Calculated properties

| formula | space group | method | result |
|---|---|---|---|
| α-indium(I) chloride | - | optB88-vdW | cell volume 1897 Å³; number of atoms in the cell 64 |
| Ba₄Mg₄AsP₃O₂ | #38 | hybrid DFT (HSE06) | cell volume (Z = 2) 633.1 Å³ |
| AuCuGe2 | P-3m1 | PET-OMAD-S (machine-learned potential) | cell volume 67.64 Å³; number of atoms in the cell 4 |
| KInH₂O₂ | #38 | SevenNet-l3i5 (machine-learned potential) | cell volume (Z = 2) 178.5 Å³ |
| TlPbCdBr₅ | #14 | r²SCAN+rVV10 | cell volume (32 atoms) 1027 Å³; volume per atom 32.10 Å³ |
| Mn2FeAs | F-43m | PET-OMat-S (machine-learned potential) | cell volume (16 atoms) 186.8 Å³ |
| Ag₂AuSn | #25 | DFT-PBE | cell volume 155.7 Å³; number of formula units Z 2 |
| YSc₂Hf₃Ir₆ | #71 | HSE12s | cell volume 417.4 Å³; number of formula units Z 2 |
| cubic double perovskite strontium magnesium tungstate | - | DFT-PBEsol | cell volume (40 atoms) 493.2 Å³ |
| RbBrF₂ | #166 | HISS | cell volume (hexagonal axes) 329.3 Å³; number of atoms in the cell 12 |
| Ir₃In | #221 | sX-LDA | cell volume (Z = 1) 58.92 Å³; volume per atom 14.73 Å³ |
| fcc calcium | - | AM05 | cell volume 165.3 Å³; number of atoms in the cell 4; volume per atom 41.33 Å³ |